Computed values

When cubic Cu₄Se₄Ti (No. 215) is calculated with HSE06 hybrid DFT, the conventional cell volume (9 atoms) is 181.9 Å³. We ran PET-MAD-S 1.6+D3(BJ) (machine-learned potential) on monoclinic Al₃As₂P (No. 9) and found that its conventional cell volume (24 atoms) is 522.7 Å³.